Simulation summary

Task: estimate the DFT (PBEsol) result for NbVB2 (Amm2).
Answer: unit cell volume 80.84 Å³ and number of atoms in the cell 8

Q: What does r2SCAN meta-GGA give for Rb13S2 (R-3)?
A: The unit cell volume (hexagonal axes, Z = 3) is 3732 Å³.